First-principles data

When MgHgTe2 (I-42d) is calculated with HSE06+SOC, the undoped Seebeck coefficient (a, 900 K) is -487 μV/K and the undoped Seebeck coefficient (c, 900 K) is -457 μV/K. When Ag2HgGeTe2S2 (Fmm2) is calculated with HSE06+SOC, the undoped Seebeck coefficient (300 K) is -432 μV/K, the undoped Seebeck coefficient (600 K) is -205 μV/K and the undoped Seebeck coefficient (900 K) is -140 μV/K. We ran r2SCAN+SOC on Ag2TiTeO6 (R3) (remark: The undoped crystal's own electrons and holes change the coefficient by 10 μV/K or more up to 10¹⁸ per cm³ at 900 K, and the second set's often at heavier doping and lower temperature too. Those values hang on the gap, and on giving electrons and holes the same relaxation time. r2SCAN usually makes a gap too narrow. HSE06 gives these bands a gap of 2.41 eV) and found that its undoped Seebeck coefficient (a, 900 K) is -678 μV/K and its undoped Seebeck coefficient (c, 900 K) is 14 μV/K. When CuMgVO4 (Cmcm) is calculated with r2SCAN+SOC (remark: The undoped crystal's own electrons and holes change the coefficient by 10 μV/K or more up to 10¹⁸ per cm³ at 900 K, and the second set's often at heavier doping and lower temperature too. Those values hang on the gap, and on giving electrons and holes the same relaxation time. r2SCAN usually makes a gap too narrow. HSE06 gives these bands a gap of 2.62 eV), the undoped Seebeck coefficient (600 K) is 373 μV/K and the undoped Seebeck coefficient (900 K) is 255 μV/K. We ran r2SCAN+SOC on Lu2MgGe2 (P4/mbm) (remark: The undoped crystal's own electrons and holes change the coefficient by 10 μV/K or more up to 10²¹ per cm³ at 300 K, up to 10²¹ at 600 K and up to 10²¹ at 900 K, and the second set's often at heavier doping and lower temperature too. Those values hang on the overlap, and on giving electrons and holes the same relaxation time. r2SCAN can close a real gap. HSE06 gives these bands no gap) and found that its undoped Seebeck coefficient (300 K) is 3 μV/K, its undoped Seebeck coefficient (600 K) is 5 μV/K and its undoped Seebeck coefficient (900 K) is 7 μV/K. We ran HSE06+SOC on WMo2Te4Se2 (P3m1) and found that its undoped Seebeck coefficient (a, 600 K) is -356 μV/K and its undoped Seebeck coefficient (a, 900 K) is -282 μV/K. When GaSe2 (P1) is calculated with HSE06+SOC, the undoped Seebeck coefficient (best conducting, 900 K) is -854 μV/K, the undoped Seebeck coefficient (second, 900 K) is -25 μV/K and the undoped Seebeck coefficient (third, 900 K) is -693 μV/K. When C7H6CuIN4 (C2) is calculated with r2SCAN+SOC (remark: The undoped crystal's own electrons and holes change the coefficient by 10 μV/K or more up to 10¹⁸ per cm³ at 900 K, and the second set's often at heavier doping and lower temperature too. Those values hang on the gap, and on giving electrons and holes the same relaxation time. r2SCAN usually makes a gap too narrow. HSE06 gives these bands a gap of 2.79 eV; The holes are so heavy that they may hop rather than move in bands, which the calculation assumes), the undoped Seebeck coefficient (900 K) is -326 μV/K. We ran r2SCAN+SOC on Ag2HgGeSe2S2 (Fmm2) (remark: The undoped crystal's own electrons and holes change the coefficient by 10 μV/K or more up to 10¹⁸ per cm³ at 300 K, up to 10¹⁹ at 600 K and up to 10²⁰ at 900 K, and the second set's often at heavier doping and lower temperature too. Those values, of which some even have their sign reversed, hang on the gap, and on giving electrons and holes the same relaxation time. r2SCAN usually makes a gap too narrow. HSE06 gives these bands a gap of 0.82 eV) and found that its undoped Seebeck coefficient (a, 300 K) is -158 μV/K, its undoped Seebeck coefficient (a, 600 K) is -46 μV/K, its undoped Seebeck coefficient (a, 900 K) is -18 μV/K, its undoped Seebeck coefficient (b, 300 K) is -361 μV/K, its undoped Seebeck coefficient (b, 600 K) is -188 μV/K and its undoped Seebeck coefficient (b, 900 K) is -147 μV/K. When Ca2CdP2 (Cmc21) is calculated with r2SCAN+SOC, the undoped Seebeck coefficient (a, 900 K) is -248 μV/K and the undoped Seebeck coefficient (b, 900 K) is 138 μV/K. When In2Te2Se (Cc) is calculated with r2SCAN+SOC, the undoped Seebeck coefficient (600 K) is -596 μV/K and the undoped Seebeck coefficient (900 K) is -420 μV/K. We ran r2SCAN+SOC on LiP5 (Pna21) and found that its undoped Seebeck coefficient (900 K) is -236 μV/K. When CaCdGe (P-62m) is calculated with HSE06+SOC, the undoped Seebeck coefficient (300 K) is -8 μV/K, the undoped Seebeck coefficient (600 K) is -49 μV/K and the undoped Seebeck coefficient (900 K) is -71 μV/K. We ran HSE06+SOC on HgCd4Te5 (R3m) and found that its undoped Seebeck coefficient (600 K) is -468 μV/K and its undoped Seebeck coefficient (900 K) is -326 μV/K. We ran HSE06+SOC on Ba2Ca2BiSbO (I4mm) and found that its undoped Seebeck coefficient (600 K) is -4 μV/K and its undoped Seebeck coefficient (900 K) is -7 μV/K. We ran HSE06+SOC on BaAl2Si2 (Pnma) and found that its undoped Seebeck coefficient (a, 300 K) is -11 μV/K, its undoped Seebeck coefficient (a, 600 K) is 9 μV/K, its undoped Seebeck coefficient (a, 900 K) is 40 μV/K, its undoped Seebeck coefficient (b, 300 K) is 11 μV/K, its undoped Seebeck coefficient (b, 600 K) is -20 μV/K and its undoped Seebeck coefficient (b, 900 K) is -45 μV/K. We ran r2SCAN+SOC on AgPSe3 (C2/m) (remark: The undoped crystal's own electrons and holes change the coefficient by 10 μV/K or more up to 10¹⁹ per cm³ at 900 K, and the second set's often at heavier doping and lower temperature too. Those values hang on the gap, and on giving electrons and holes the same relaxation time. r2SCAN usually makes a gap too narrow. HSE06 gives these bands a gap of 1.53 eV) and found that its undoped Seebeck coefficient (600 K) is 10 μV/K and its undoped Seebeck coefficient (900 K) is -2 μV/K. When Hf2Ni2GaBi (I-42d) is calculated with HSE06+SOC, the undoped Seebeck coefficient (a, 300 K) is -380 μV/K, the undoped Seebeck coefficient (a, 600 K) is -174 μV/K, the undoped Seebeck coefficient (a, 900 K) is -118 μV/K, the undoped Seebeck coefficient (c, 300 K) is 201 μV/K, the undoped Seebeck coefficient (c, 600 K) is -24 μV/K and the undoped Seebeck coefficient (c, 900 K) is -47 μV/K. We ran r2SCAN+SOC on ScPSe2S2 (P-1) and found that its undoped Seebeck coefficient (900 K) is -499 μV/K. When Zr3Al4C6 (R-3m) is calculated with HSE06+SOC, the undoped Seebeck coefficient (600 K) is -1 μV/K and the undoped Seebeck coefficient (900 K) is -1 μV/K. When AgBiZnO4 (Imma) is calculated with r2SCAN+SOC (remark: The undoped crystal's own electrons and holes change the coefficient by 10 μV/K or more up to 10²¹ per cm³ at 300 K, up to 10²¹ at 600 K and up to 10²¹ at 900 K, and the second set's often at heavier doping and lower temperature too. Those values, of which some even have their sign reversed, hang on the overlap, and on giving electrons and holes the same relaxation time. r2SCAN can close a real gap. HSE06 gives these bands a gap of 0.37 eV; The holes are so heavy that they may hop rather than move in bands, which the calculation assumes), the undoped Seebeck coefficient (300 K) is -32 μV/K, the undoped Seebeck coefficient (600 K) is -59 μV/K and the undoped Seebeck coefficient (900 K) is -69 μV/K. When ScNiSi3 (Cmmm) is calculated with r2SCAN+SOC (remark: The undoped crystal's own electrons and holes change the coefficient by 10 μV/K or more up to 10²¹ per cm³ at 300 K, up to 10²¹ at 600 K and up to 10²¹ at 900 K, and the second set's often at heavier doping and lower temperature too. Those values hang on the overlap, and on giving electrons and holes the same relaxation time), the undoped Seebeck coefficient (c, 900 K) is 8 μV/K. When BaAg2GeSe2S2 (C2) is calculated with r2SCAN+SOC (remark: The undoped crystal's own electrons and holes change the coefficient by 10 μV/K or more up to 10¹⁸ per cm³ at 900 K, and the second set's often at heavier doping and lower temperature too. Those values hang on the gap, and on giving electrons and holes the same relaxation time. r2SCAN usually makes a gap too narrow. HSE06 gives these bands a gap of 1.29 eV), the undoped Seebeck coefficient (best conducting, 600 K) is -36 μV/K, the undoped Seebeck coefficient (best conducting, 900 K) is -24 μV/K, the undoped Seebeck coefficient (second, 600 K) is 29 μV/K, the undoped Seebeck coefficient (second, 900 K) is 28 μV/K, the undoped Seebeck coefficient (third, 600 K) is -242 μV/K and the undoped Seebeck coefficient (third, 900 K) is -169 μV/K. We ran HSE06+SOC on Ag2CdSiSe2S2 (Fmm2) and found that its undoped Seebeck coefficient (900 K) is -579 μV/K.